DFT results

PBEsol+DMFT at 600 K with a fixed double counting predicts that KCo2N2 (I4/mcm) (double counting: fixed, bands: pbesol, kelvin: 600) has a smaller of the magnetic-ion shares of the valence and conduction band edge states in DMFT, taken as 0 when no gap exists or a wide band sets it of 0.00 %. r2SCAN+rVV10 with HSE06 band edges predicts that the TmAu(110)/Zn2SnO4(010) [spinel (110)] interface (remark: this method failed a lab check: a barrier's change between two metals on one substrate; 4f levels left out) has an n-type barrier height of -0.17 eV and a p-type barrier height of 2.98 eV. r2SCAN with HSE06 band edges predicts that Lu on Ge's site in Lu2Ge2O7 (P-1) (site 2i at 0.23 0.94 0.35) has a (+/2+) level relative to the valence band maximum of 0.84 eV, a (+/2+) level's depth below the conduction band minimum of 4.47 eV, a (-/0) level relative to the valence band maximum of 1.75 eV and a (-/0) level's depth below the conduction band minimum of 3.55 eV. r2SCAN with HSE06 band edges gives O on As's site in Ca3Ge2As4 (P21/c) (site 4e at 0.0 0.56 0.75, in the growth that favours it most) a defect formation enthalpy with the Fermi energy at midgap of 1.75 eV.